First-principles data

tetragonal Ca4PbPo5 [I4/mmm] was studied in r²SCAN+rVV10 shifted to the HSE06 gap, where its computed onset–gap separation (E_onset − E_gap) equals 0.01 eV, its lowest photon energy with direct absorption coefficient α_dir ≥ 10 μm⁻¹ equals 1.76 eV, its coefficient of direct absorption for 589 nm light equals 47 per μm and its limiting efficiency of a 0.5-micrometre-thick solar cell based on the direct absorption spectrum equals 32.0 %.
Within PBEsol+SOC, tetragonal NdPd2Sn2 [I4/mmm] (-3% uniaxial strain along [100], other dimensions held) is found to have a magnetization M of 0.72 Bohr magnetons per atom.
Within r2SCAN, CuCo2O3 [Immm] is found to have a volumetric mass density of 6.72 g/cc, an E_hull (compound itself excluded from the hull) of 277 meV/atom, a crystal binding energy relative to isolated atoms of 4.53 eV per atom and a DOS at the Fermi level of 0.64 per eV per atom.
Within HSE06, the Al–vacancy complex (Al_{Si}–V_{Si}) in 4H-SiC (remark: Al_Si–v_Si can rearrange into a lower defect; another spin is within 0.1 eV) is found to have a total magnetic moment in charge state -3 of 2 μ_B.
tetragonal Li7NbN4 [P4_2/nmc] was studied in r2SCAN, where its density-of-states mass of conduction electrons equals 1.4 m0, its effective density of states in the conduction band at 300 K equals 4.1e+19 cm^-3, its CB1–CB2 separation equals 0.15 eV, its effective mass of holes equals 1.5 m0, its m*_DOS,h equals 1.6 m0 and its valence-band effective DOS at 300 K equals 5.3e+19 cm^-3.
PdPtF6 [R-3] was studied in PBEsol+SOC, where its electronic DOS in a window of about ±0.2 eV centered on the Fermi energy equals 1.169 states/eV per atom.
monoclinic TiSeO3F2 [P2_1/c] was studied in r²SCAN+rVV10, where its average Bader volume of Ti equals 6.8 Å^3, its average Bader volume of Se equals 13.2 Å^3, its average Bader volume of O equals 14.7 Å^3 and its average Bader volume of F equals 15.2 Å^3.
Fm-3m PbSe(110) on I41/amd ZrSiO4(100) was studied in r²SCAN+rVV10 with HSE06 band edges, where its ΔEv (PbSe relative to ZrSiO4) equals 3.80 eV.
the Ia-3 Gd2O3(110)/I-42d CuBS2(101) interface was studied in r²SCAN+rVV10, where its W_sep equals 1.55 J/m², its shortest interatomic distance across the interface equals 1.33 Å and its interface dipole barrier equals -2.26 eV.
Within r2SCAN, orthorhombic Hf2Ni3Rh3 [Pmmm] is found to have a plasma frequency of 4.16 eV, a Fermi velocity vF (rms) of 4.74 ×10⁵ m/s, a product of resistivity and mean free path of 14.5 ×10⁻¹⁶ Ω m², a smallest principal plasma frequency of 3.59 eV, a Drude plasma energy (maximum over directions) of 4.50 eV and a resistivity scaling figure of merit ρλ for the best axis of 12.1 ×10⁻¹⁶ Ω m².
Within r2SCAN, rhombohedral Ba2Zn17 [R-3m] is found to have a σ_abs/V for a small spherical nanoparticle in water at λ = 400–700 nm of 9.1 μm²/μm³ and a σ_abs/V for a small spherical nanoparticle in water at λ = 700–1350 nm of 3.1 μm²/μm³.
rhombohedral Y8Si3Te3S [R-3m] was studied in r²SCAN+rVV10, where its stiffness matrix element C11 equals 122 GPa, its stiffness matrix element C12 equals 32.7 GPa, its stiffness matrix element C13 equals 44.5 GPa, its stiffness matrix element C33 equals 99.6 GPa, its stiffness matrix element C44 equals 54.9 GPa and its stiffness matrix element C14 equals -19.2 GPa.
Within r²SCAN+rVV10, triclinic Ag5Os2Cl12 [P-1] is found to have a 4d orbital population per Ag atom (occupied states) of 9.8, a band center ε_4d − EF of occupied Ag states of -2.36 eV, a 5d orbital population per Os atom (occupied states) of 6.2, a band center ε_5d − EF of occupied Os states of -4.32 eV, a 3p orbital population per Cl atom (occupied states) of 5.4 and a band center ε_3p − EF of occupied Cl states of -3.33 eV.
orthorhombic Co4Ir5 [Immm] was studied in r2SCAN, where its zz component of the Co electric-field-gradient tensor in its principal axis system equals -2.42 ×10²¹ V/m², its size of the Co NMR quadrupolar coupling CQ equals 24.6 MHz and its highest-frequency Co NQR line equals 5.23 MHz.
Within r2SCAN, Na2Al2ZrS6 [C2/m] is found to have a mh* (∥ a) of 0.35 m0, a hole effective mass along [010] of 1.0 m0 and a hole effective mass perpendicular to the ab plane of 32 m0.
Within HSE06, triclinic CuSb6O8(SO4)2 [P-1] is found to have a computed band-gap energy of 2.91 eV.
Within r2SCAN, Ti3CSb [Imma] is found to have a bulk modulus K of 159 GPa.
Within r2SCAN, orthorhombic ScCo2B2 [Imm2] is found to have a computed band-gap energy of 0.00 eV.
Within PBE0, the Sn–F complex (Sn_{In}–F_{i}) in monoclinic InGaZnO4 [P2/m] (an ordered alloy) (remark: Sn_In–F_i(+1) is lower with its parts further apart; the host may rearrange around Sn_In–F_i(+1); Sn_In–F_i can rearrange into a lower defect; F_i can rearrange into a lower defect) is found to have a pairing energy (Sn_{In}^+ + F_{i}^0 -> (Sn_{In}-F_{i})^+, energy cost of separating the pair) of -0.22 eV.
Within r2SCAN, Y5Fe2Ag [I4/mcm] is found to have a heat of formation of -0.01 eV per atom.
orthorhombic Co12Si18H [Amm2] (no spin) was studied in r2SCAN, where its heat of formation equals -0.26 eV per atom.
Within r2SCAN, orthorhombic La2O2(O2) [Amm2] is found to have a stiffness matrix element C44 of 35.5 GPa, a stiffness matrix element C55 of 49.6 GPa and a stiffness matrix element C66 of 52.3 GPa.
Within r2SCAN, CaPdSi2 [Immm] is found to have a real part of the dielectric constant at a wavelength of 633 nm of 0.49 and an imaginary part of the dielectric function at 633 nm of 17.
trigonal TiMoSi3C5 [P3m1] was studied in LDA, where its electronic DOS in a window of about ±0.2 eV centered on the Fermi energy equals 0.333 states/eV per atom.